Calculated properties

[r2SCAN+rVV10] Na3InSb2 (P21/c), Ge substituting for Sb (site 3 of 4), 1 in 16 (remark: doubtful): M_tot per cell = 0.333 μB, maximum atom-resolved spin moment = 0.089 μB
[r2SCAN with HSE06 band edges] PdF4 (Fdd2), O on F's site, site 16b at 0.11 0.09 0.26: 300 K emission peak width (FWHM) for capture of a VBM hole by the -1 charge state = 0.25 eV